{"formula": "Na2CsI3", "sg": "No. 71", "xc": "r²SCAN+rVV10", "electron effective mass [m_0]": 0.34}
{"formula": "CdSnxSi1−xP2 (x = 0.633)", "sg": "No. 122", "case": "random-alloy phase", "xc": "DFT-HSE06", "computed electronic band gap [eV]": 1.7}